Computed values

PBEsol predicts that AuGa4Sb in R-3m has a cell volume (hexagonal axes, 18 atoms) of 388.8 Å³ and a volume per atom of 21.60 Å³.
LDA gives ordered Ga$_{0.5}$Al$_{0.5}$Sb in P$\bar{4}$m2, #115 a cell volume of 112.4 Å³ and a number of atoms in the cell of 4.
PBEsol gives lutetium hafnate (Lu$_2$Hf$_2$O$_7$) in C2/m, #12 a cell volume (Z = 2) of 340.0 Å³ and a volume per atom of 15.45 Å³.
rev-vdW-DF2 predicts that trigonal tellurium has a cell volume (3 atoms) of 103.6 Å³.
PBEsol predicts that aluminum (Al) in I4/mmm, #139 has a cell volume of 32.43 Å³ and a number of atoms in the cell of 2.
PBEsol gives ordered Cs$_{0.5}$K$_{2.5}$P in P3m1, #156 a cell volume (8 atoms) of 284.2 Å³.
PBE gives strontium diazenide (SrN$_2$) in I4/mmm, #139 a cell volume (6 atoms) of 93.00 Å³.
PBEsol gives the rubidium zinc lutetium bromide RbZnLuBr$_6$ in P312, #149 a cell volume (Z = 1) of 313.7 Å³.
HSE06 gives Mg$_2$SiGePSb$_3$ in P1, #1 a cell volume of 224.2 Å³, a number of formula units Z of 1 and a volume per atom of 28.02 Å³.
BEEF-vdW predicts that Ag$_2$GeS$_3$ in Cmc2$_1$, #36 has a cell volume of 571.0 Å³ and a number of atoms in the cell of 24.
r2SCAN+rVV10 predicts that SnB$_2$ZrS$_3$O$_3$ in P1, #1 has a cell volume (10 atoms) of 173.0 Å³.
PET-OMat-S (machine-learned potential) gives intermetallic NbNi$_4$Al in F$\bar{4}$3m, #216 a cell volume (24 atoms) of 298.8 Å³ and a volume per atom of 12.45 Å³.